PBE gives PdB (space group P6_3/mmc) a unit-cell volume (4 atoms) of 43.60 Å³ and a volume per atom of 10.90 Å³.

r2SCAN+rVV10 gives Mn2IrAl (space group F-43m) a unit-cell volume of 225.9 Å³ and a number of formula units Z of 4.